Calculated properties

| Compound | Space group | System | Method | Result |
|---|---|---|---|---|
| IrCuAl2 | P4/mmm | on the lattice of NiCuAl2 | PBEsol | (ρλ)_ab 16.36 10⁻¹⁶ Ω m²; ρ_0λ along c 7.981 10⁻¹⁶ Ω m² |
| trigonal SnY2LaPo2 | P-3m1 | - | r2SCAN+rVV10 | total magnetic moment per atom 0.00 Bohr magnetons per atom |